First-principles data

* Ni<sub>2</sub>TiTe<sub>3</sub> (P2<sub>1</sub>/m, monoclinic): r²SCAN+rVV10 net magnetic moment 0.00 μB per formula unit
* ErCoCuB2 (I-4m2): DFT (PBEsol) (remark: another spin order may be lower) net magnetic moment 2.75 μB per formula unit
* half-Heusler HfPdSn: r2SCAN meta-GGA net magnetic moment 0.00 μB per formula unit
* Ba5Y (P4/mmm): r2SCAN meta-GGA net magnetic moment 0.89 μB per formula unit
* Ca<sub>2</sub>Mg(CO<sub>3</sub>)<sub>3</sub> (P2<sub>1</sub>2<sub>1</sub>2<sub>1</sub>, orthorhombic): r2SCAN meta-GGA net magnetic moment 0.00 μB per formula unit
* ZnSbO<sub>3</sub> (R3, rhombohedral): r²SCAN+rVV10 net magnetic moment 0.00 μB per formula unit
* NaHfTi<sub>2</sub>N<sub>4</sub> (R3m, rhombohedral): r2SCAN meta-GGA net magnetic moment 0.00 μB per formula unit
* Mn<sub>2</sub>Hf<sub>2</sub>ZrS<sub>8</sub> (C2, monoclinic): GAM (remark: another spin order may be lower) net magnetic moment 10.00 μB per formula unit